Simulation summary

Compound  Space group  Theory  Computed band gap [eV]
Cr1 Cu2 Fe1 O4  P3̄m1, trigonal  r²SCAN+U  0.94
ordered InP₀.₅As₀.₅  R3m, rhombohedral  HSE06  0.77